[GGA-PBEsol] GaPO4 (F-43m), window: 770 1250: highest zone-centre vibrational wavenumber excluding the longitudinal-optical (LO) shift = 1161 cm^-1
[r2SCAN+U] Gd3CuO6 (P-1): highest zone-centre vibrational wavenumber excluding the longitudinal-optical (LO) shift = 629 cm^-1, relative contribution of the strongest band to the total infrared intensity = 20 %, I_IR of the most intense line = 1507 km/mol per formula unit, summed intensity of all IR-active modes per unit volume = 55.05 km/mol per Å³, ν (strongest IR line) = 313 cm^-1